First-principles data

crystal  symmetry  theory  result
CsGeI6V  C2  r2SCAN + SOC  magnetocrystalline anisotropy constant 0.82 MJ/m³; E_MAE 2.1 meV per magnetic atom; spin-only magnetisation 0.06 T
Cl4In2Mn  Pbam  r2SCAN + SOC  magnetocrystalline anisotropy constant 0.059 MJ/m³; E_MAE 0.068 meV per magnetic atom
CoS  P4/nmm  r2SCAN + SOC  magnetocrystalline anisotropy constant -0.59 MJ/m³; E_MAE -0.12 meV per magnetic atom
Y2ScNi9  R-3m  r2SCAN + SOC  magnetocrystalline anisotropy constant -0.19 MJ/m³; E_MAE -0.024 meV per magnetic atom; spin-only magnetisation 0.15 T
Ba2Mn3Bi2O2  I4/mmm  r2SCAN + SOC  magnetocrystalline anisotropy constant 2.35 MJ/m³; E_MAE 1.0 meV per magnetic atom
FeRh3Ir4  C2/m  r2SCAN + SOC  magnetocrystalline anisotropy constant 1.96 MJ/m³; E_MAE 1.4 meV per magnetic atom
Br5Fr2Mn  I4mm  r2SCAN + SOC  magnetocrystalline anisotropy constant 0.018 MJ/m³; E_MAE 0.035 meV per magnetic atom; spin-only magnetisation 0.15 T
MnRbSe2  I-4m2  r2SCAN + SOC  magnetocrystalline anisotropy constant -1.04 MJ/m³; E_MAE -0.72 meV per magnetic atom; spin-only magnetisation 0.42 T
Co2InSc  Pmma  r2SCAN + SOC  magnetocrystalline anisotropy constant 0.59 MJ/m³; E_MAE 0.12 meV per magnetic atom
Ir3Ni7  C2/m  r2SCAN + SOC  magnetocrystalline anisotropy constant 12.4 MJ/m³; E_MAE 0.92 meV per magnetic atom; anisotropy field 39 T; κ (magnetic hardness) 4.96; theoretical maximum energy product 127 kJ/m³; spin-only magnetisation 0.80 T
Fe4V  I4/m  r2SCAN + SOC  magnetocrystalline anisotropy constant 0.55 MJ/m³; E_MAE 0.041 meV per magnetic atom; anisotropy field 0.89 T; κ (magnetic hardness) 0.54; theoretical maximum energy product 478 kJ/m³; spin-only magnetisation 1.55 T
CoMnN2  R3m  r2SCAN + SOC  magnetocrystalline anisotropy constant -0.23 MJ/m³; E_MAE -0.029 meV per magnetic atom
hexagonal rubidium hexafluoromanganate(IV)  -  r2SCAN + SOC  magnetocrystalline anisotropy constant 0.019 MJ/m³; E_MAE 0.017 meV per magnetic atom; spin-only magnetisation 0.24 T
Cl6CrCs2  P63mc  r2SCAN + SOC  magnetocrystalline anisotropy constant -0.22 MJ/m³; E_MAE -0.35 meV per magnetic atom; spin-only magnetisation 0.09 T
H2MnO6SiZn2  P21/c  r2SCAN + SOC  magnetocrystalline anisotropy constant 0.033 MJ/m³; E_MAE 0.026 meV per magnetic atom
IrNi4Pd3  I4/mmm  r2SCAN + SOC  magnetocrystalline anisotropy constant 11.6 MJ/m³; E_MAE 1.5 meV per magnetic atom; anisotropy field 46 T; κ (magnetic hardness) 6.01; theoretical maximum energy product 80 kJ/m³; spin-only magnetisation 0.63 T
MnPt6W  P4/mmm  r2SCAN + SOC  magnetocrystalline anisotropy constant 0.038 MJ/m³
CoCuSb  P4/nmm  r2SCAN + SOC  magnetocrystalline anisotropy constant -0.60 MJ/m³; E_MAE -0.18 meV per magnetic atom; spin-only magnetisation 0.35 T
V2MoRh  P4/mmm  r2SCAN + SOC  magnetocrystalline anisotropy constant 0.29 MJ/m³; E_MAE 0.033 meV per magnetic atom; spin-only magnetisation 0.17 T
ordered Co3Ge0.5Si0.5  P4/mmm  r2SCAN + SOC  magnetocrystalline anisotropy constant -0.83 MJ/m³; E_MAE -0.076 meV per magnetic atom; spin-only magnetisation 1.18 T
FeNbP2  Pnma  r2SCAN + SOC  magnetocrystalline anisotropy constant 0.33 MJ/m³; E_MAE 0.11 meV per magnetic atom; anisotropy field 2.1 T; κ (magnetic hardness) 1.67; theoretical maximum energy product 29 kJ/m³; spin-only magnetisation 0.38 T
FeCo2Pt  I4/mmm  r2SCAN + SOC  magnetocrystalline anisotropy constant 1.16 MJ/m³; E_MAE 0.12 meV per magnetic atom; anisotropy field 1.7 T; κ (magnetic hardness) 0.71; theoretical maximum energy product 576 kJ/m³; spin-only magnetisation 1.70 T
Co2InNNi  P4/mmm  r2SCAN + SOC  magnetocrystalline anisotropy constant 1.31 MJ/m³; E_MAE 0.23 meV per magnetic atom; anisotropy field 7.2 T; κ (magnetic hardness) 2.80; theoretical maximum energy product 42 kJ/m³; spin-only magnetisation 0.46 T
B2FeRu5Ta2  P4/mbm  r2SCAN + SOC  magnetocrystalline anisotropy constant -0.92 MJ/m³; E_MAE -0.73 meV per magnetic atom
KBiMnCl6  P-31c  r2SCAN + SOC  magnetocrystalline anisotropy constant 0.040 MJ/m³; E_MAE 0.066 meV per magnetic atom; anisotropy field 0.46 T; κ (magnetic hardness) 1.02; theoretical maximum energy product 10 kJ/m³; spin-only magnetisation 0.22 T
FeGeMn  Pnma  r2SCAN + SOC  magnetocrystalline anisotropy constant 0.72 MJ/m³; E_MAE 0.089 meV per magnetic atom; anisotropy field 1.1 T; κ (magnetic hardness) 0.60; theoretical maximum energy product 496 kJ/m³; spin-only magnetisation 1.58 T
TiVMnN  I4mm  r2SCAN + SOC  magnetocrystalline anisotropy constant -0.75 MJ/m³; E_MAE -0.11 meV per magnetic atom; spin-only magnetisation 0.17 T
CaMn2P2  P-3m1  r2SCAN + SOC  magnetocrystalline anisotropy constant 0.058 MJ/m³; E_MAE 0.018 meV per magnetic atom
Fe7Ge3  C2/m  r2SCAN + SOC  magnetocrystalline anisotropy constant 0.41 MJ/m³; E_MAE 0.045 meV per magnetic atom; anisotropy field 0.60 T; κ (magnetic hardness) 0.42; theoretical maximum energy product 526 kJ/m³; spin-only magnetisation 1.70 T
Fe2RhV  P4/mmm  r2SCAN + SOC  magnetocrystalline anisotropy constant -0.91 MJ/m³; E_MAE -0.097 meV per magnetic atom; spin-only magnetisation 0.85 T
MnGe3I8  R-3m  r2SCAN + SOC  magnetocrystalline anisotropy constant 0.0097 MJ/m³; E_MAE 0.026 meV per magnetic atom
Co2FeTa  P4/mmm  r2SCAN + SOC  magnetocrystalline anisotropy constant -1.24 MJ/m³; E_MAE -0.13 meV per magnetic atom; spin-only magnetisation 0.68 T